{"formula": "CaSn4Te5", "sg": "I4/m", "case": "temperature: 600, bands: hse06, carriers: holes, doping: 19", "xc": "AMSET without the carriers' screening of phonons (r2SCAN's bands fitted to HSE06's, with spin-orbit coupling)", "S (AMSET, p = 10¹⁹ cm⁻³, T = 600 K) [uV/K]": 343, "AMSET power factor S²σ at optimal hole doping at 600 K [μW/(cm K²)]": 47.1, "p-type PF_max (AMSET, best axis, 600 K) [μW/(cm K²)]": 55.3, "best-to-worst-axis S²σ ratio at 600 K from AMSET, at the hole concentration that maximises the best-axis S²σ": 1.3, "figure of merit zT at 600 K and optimal hole doping, using an assumed value of κ_l": 1.57}